Task: estimate the r2SCAN result for Ga2MoO6 [C2, no. 5].
Answer: conventional cell volume (144 atoms) 1548 Å³

Q: What does PBEsol give for MnS [R-3m]?
A: The conventional cell volume (hexagonal axes) is 95.67 Å³, the number of formula units Z is 3 and the volume per atom is 15.95 Å³.